{"compound": "rhombohedral PdSrSb2O6", "space_group": "R3", "system": "on the lattice of SrPdBi2O6", "method": "DFT (r2SCAN)", "single-crystal elastic constant C11 [GPa]": 90.64, "single-crystal elastic constant C12 [GPa]": 87.48, "single-crystal elastic constant C13 [GPa]": 10.01, "single-crystal elastic constant C33 [GPa]": -7.69, "single-crystal elastic constant C44 [GPa]": 6.26}
{"compound": "cubic LuN2", "space_group": "Fm-3m", "system": "on the lattice of NpN2", "method": "DFT (r2SCAN)", "remark": "doubtful", "single-crystal elastic constant C11 [GPa]": -66.36}
{"compound": "rhombohedral TiSrBr6", "space_group": "R-3m", "method": "DFT (PBEsol)", "single-crystal elastic constant C11 [GPa]": 2.87, "single-crystal elastic constant C12 [GPa]": 1.12, "single-crystal elastic constant C13 [GPa]": 3.03, "single-crystal elastic constant C33 [GPa]": 46.67, "single-crystal elastic constant C44 [GPa]": 2.19}
{"compound": "hexagonal HfIn2CdO6", "space_group": "P-6m2", "method": "SevenNet-0 (machine-learned potential)", "single-crystal elastic constant C11 [GPa]": 179.5, "single-crystal elastic constant C12 [GPa]": 202.0, "single-crystal elastic constant C13 [GPa]": 81.94, "single-crystal elastic constant C33 [GPa]": 131.9, "single-crystal elastic constant C44 [GPa]": 37.88}
{"compound": "tetragonal Al2Ru2La", "space_group": "I4/mmm", "method": "PET-OMAD-S (machine-learned potential)", "remark": "doubtful: the cell is unstable against strain in DFT", "single-crystal elastic constant C11 [GPa]": 120.7, "single-crystal elastic constant C12 [GPa]": 123.5, "single-crystal elastic constant C13 [GPa]": 78.32, "single-crystal elastic constant C33 [GPa]": 145.0, "single-crystal elastic constant C44 [GPa]": 9.37}